rev-vdW-DF2 run on B2 Ga2 N3 Sb1 (R3m, #160) finished: atomic volume = 11.6 Å^3/atom
r²SCAN run on Ba1 Cu2 Li2 P2 (R-3m, #166) finished: atomic volume = 17.4 Å^3/atom